Calculated properties

At the r2SCAN+rVV10 level, hexagonal Ti2InN (0001) on an orthorhombic Sr2Sn (001) substrate shows a shortest distance across of 2.84 Å and an interface dipole of 2.17 eV.
At the r2SCAN+rVV10 level, orthorhombic PbCl2 (001) on a cubic Si (111) substrate shows a shortest distance across of 2.17 Å.